- orthorhombic TiNiGe [Pnma]: r2SCAN meta-GGA net magnetisation per formula unit 0.00 Bohr magnetons
- tetragonal W2Be [I4/mcm]: GGA-PBEsol total magnetic moment per formula unit 0.00 μB
- NaLi2BeAlS4 [P21]: r2SCANh magnetic moment per formula unit 0.00 μB
- inverse perovskite Sc3AlN: r2SCAN meta-GGA net moment per formula unit 0.00 μB
- Cd2MnNb2O8 [C2/c]: PBE+U total magnetic moment 0.00 μB/formula unit
- trigonal BaRu2O6 [P-31m]: r2SCAN meta-GGA magnetic moment 0.00 μB per formula unit
- rhombohedral InSb2Te4 [R-3m]: r2SCAN+rVV10 magnetic moment 0.00 μB/formula unit
- orthorhombic CuNiSnO4 [Imma]: r2SCAN+U net moment 0.00 μB/formula unit